ZrPd8 [I4/mmm] was studied in r2SCAN, where its nearest neighbours (Zr–Pd) equals 2.78 Å and its nearest neighbours (Pd–Pd) equals 2.79 Å.